Simulation summary

r2SCAN+rVV10 gives trigonal indium gallium hafnium chloride InGaHfCl<sub>6</sub> in P312 an average Bader charge of In of 0.86 e, an average Bader charge of Ga of 0.78 e, an average Bader charge of Hf of 2.48 e and an average Bader charge of Cl of -0.69 e.
r2SCAN gives monoclinic intermetallic LaNi<sub>3</sub>ZnAl in P2/m an average Bader charge of La of 1.40 e, an average Bader charge of Ni of -0.81 e, an average Bader charge of Zn of -0.32 e and an average Bader charge of Al of 1.34 e.
r2SCAN predicts that cubic intermetallic SrNi<sub>4</sub>In in F-43m has an average Bader charge of Sr of 1.18 e, an average Bader charge of Ni of -0.36 e and an average Bader charge of In of 0.28 e.
r2SCAN+U gives double perovskite MnNiLu<sub>2</sub>O<sub>6</sub> an average Bader charge of Lu of 2.22 e, an average Bader charge of Ni of 1.33 e, an average Bader charge of Mn of 1.98 e and an average Bader charge of O of -1.29 e.
r2SCAN gives orthorhombic La<sub>2</sub>PN<sub>4</sub> in Pnma an average Bader charge of La of 2.00 e, an average Bader charge of P of 3.55 e and an average Bader charge of N of -1.89 e.
r2SCAN gives tetragonal intermetallic Co<sub>4</sub>IrGa<sub>5</sub> in P4/mmm an average Bader charge of Co of -0.31 e, an average Bader charge of Ir of -0.95 e and an average Bader charge of Ga of 0.44 e.
r2SCAN+rVV10 gives CaLa4Te5 in I4/m an average Bader charge of Ca of 1.43 e, an average Bader charge of La of 1.50 e and an average Bader charge of Te of -1.49 e.
r2SCAN+U gives monoclinic nickel aluminum oxide NiAl<sub>2</sub>O<sub>4</sub> in Cm an average Bader charge of Ni of 1.30 e, an average Bader charge of Al of 2.58 e and an average Bader charge of O of -1.62 e.
r2SCAN predicts that orthorhombic intermetallic Ba<sub>3</sub>In<sub>8</sub>Sn<sub>3</sub> in Immm has an average Bader charge of Ba of 1.21 e, an average Bader charge of In of -0.31 e and an average Bader charge of Sn of -0.38 e.
r2SCAN gives cubic calcium manganese phosphide CaMn<sub>4</sub>P<sub>12</sub> in Im-3 an average Bader charge of Ca of 1.44 e, an average Bader charge of Mn of 0.70 e and an average Bader charge of P of -0.35 e.
r2SCAN predicts that Na2CaCdF6 in P21/c has an average Bader charge of Na of 0.91 e, an average Bader charge of Ca of 1.67 e, an average Bader charge of Cd of 1.49 e and an average Bader charge of F of -0.83 e.
r2SCAN+U+rVV10 gives orthorhombic copper cobalt bromide Cu<sub>2</sub>CoBr<sub>6</sub> in Ibam an average Bader charge of Cu of 0.77 e, an average Bader charge of Co of 1.11 e and an average Bader charge of Br of -0.44 e.
r2SCAN+rVV10 predicts that orthorhombic La<sub>3</sub>CSb in Cmcm has an average Bader charge of La of 1.25 e, an average Bader charge of C of -2.03 e and an average Bader charge of Sb of -1.72 e.
r2SCAN gives tetragonal intermetallic ZrNi<sub>2</sub>Ga<sub>5</sub> in I4/mmm an average Bader charge of Zr of 1.28 e, an average Bader charge of Ni of -0.39 e and an average Bader charge of Ga of -0.10 e.
r2SCAN predicts that orthorhombic intermetallic ScCuZn<sub>4</sub> in Pmma has an average Bader charge of Sc of 1.55 e, an average Bader charge of Cu of -0.63 e and an average Bader charge of Zn of -0.23 e.
r2SCAN predicts that tetragonal calcium rhodium silver antimonide Ca<sub>2</sub>Rh<sub>4</sub>AgSb<sub>3</sub> in P-4m2 has an average Bader charge of Ca of 1.45 e, an average Bader charge of Rh of -0.74 e, an average Bader charge of Ag of -0.15 e and an average Bader charge of Sb of 0.07 e.
r2SCAN gives hexagonal hafnium palladium germanide Hf<sub>6</sub>PdGe<sub>2</sub> in P-62m an average Bader charge of Hf of 1.00 e, an average Bader charge of Pd of -2.25 e and an average Bader charge of Ge of -1.86 e.
r2SCAN+rVV10 gives In2SiS3 in P-1 an average Bader charge of In of 0.65 e, an average Bader charge of Si of 2.68 e and an average Bader charge of S of -1.33 e.
r2SCAN+rVV10 predicts that monoclinic cesium yttrium protactinium sulfide Cs<sub>3</sub>Y<sub>2</sub>PaS<sub>6</sub> in C2/m has an average Bader charge of Cs of 0.74 e, an average Bader charge of Y of 1.97 e, an average Bader charge of Pa of 2.16 e and an average Bader charge of S of -1.39 e.
r2SCAN predicts that cubic chromium iron carbide Cr<sub>21</sub>Fe<sub>2</sub>C<sub>6</sub> in Fm-3m has an average Bader charge of Cr of 0.48 e, an average Bader charge of Fe of 0.00 e and an average Bader charge of C of -1.69 e.
r2SCAN gives YScPt4Ga2 in P-6m2 an average Bader charge of Y of 1.82 e, an average Bader charge of Sc of 1.73 e, an average Bader charge of Pt of -1.19 e and an average Bader charge of Ga of 0.61 e.
r2SCAN predicts that tetragonal francium mercury fluoride Fr<sub>2</sub>HgF<sub>4</sub> in I4/mmm has an average Bader charge of Fr of 0.93 e, an average Bader charge of Hg of 1.27 e and an average Bader charge of F of -0.78 e.
r2SCAN gives tetragonal strontium gold gallium silicide Sr<sub>2</sub>Au<sub>4</sub>Ga<sub>3</sub>Si in P-4m2 an average Bader charge of Sr of 1.44 e, an average Bader charge of Au of -1.06 e, an average Bader charge of Ga of 0.37 e and an average Bader charge of Si of 0.27 e.
r2SCAN gives monoclinic calcium platinum germanide CaPt<sub>2</sub>Ge<sub>2</sub> in C2/m an average Bader charge of Ca of 1.45 e, an average Bader charge of Pt of -0.94 e and an average Bader charge of Ge of 0.22 e.